Q: What does DFT (PBEsol) give for a neutral vacancy on the Pt sublattice in Pt2IrZr (P4/mmm) (32-atom cell, μ_i = μ_i(pure element))?
A: The E_form is 2.71 eV.

Task: estimate the r2SCAN meta-GGA result for a neutral vacancy on the Br sublattice (site 1 of 4) in phosphorus pentabromide (Pbcm) (Br-rich limit, 48-atom supercell) (remark: doubtful: it includes the strain energy of another functional's geometry).
Answer: E_form 1.71 eV

Q: What does PET-MAD-S 1.6 (machine-learned potential) give for a neutral vacancy on the Ca sublattice in SnZn3Pt4Ca2 (P-4m2) (30-atom cell, μ_i = μ_i(pure element))?
A: The E_form is 3.78 eV.

Q: What does vdW-DF-cx give for a neutral vacancy on the Fe sublattice in Al8Fe4Ca (I4/mmm) (26-atom cell, μ_i = μ_i(pure element)) (remark: doubtful: it includes the strain energy of another functional's geometry)?
A: The E_form is 1.85 eV.

Task: estimate the DFT (PBEsol) result for neutral interstitial H in Ga2CoTi6 (P-62m) (27-atom cell, μ_i = μ_i(pure element)).
Answer: E_form -0.78 eV

Q: What does DFT (PBEsol) give for neutral In on the Sr site in InLaSr (P63/mmc) (36-atom cell, μ_i = μ_i(pure element))?
A: The E_form is -0.23 eV.

Task: estimate the HSE06 hybrid DFT result for a neutral vacancy on the Al sublattice (site 2 of 4) in Al2ScN3 (P3m1) (48-atom cell, μ_i = μ_i(pure element)) (remark: doubtful: it includes the strain energy of another functional's geometry).
Answer: E_form 8.78 eV

Task: estimate the MACE-MPA-0 (machine-learned potential) result for neutral Sn on the Al site (site 1 of 2) in SnAl3Hf12 (P4/mmm) (32-atom cell, μ_i = μ_i(pure element)).
Answer: E_form 0.06 eV